DFT results

With vdW-DF2, we obtain for Hf5AlC2 (P-6m2) a unit cell volume (Z = 1) of 144.6 Å³ and a volume per atom of 18.07 Å³.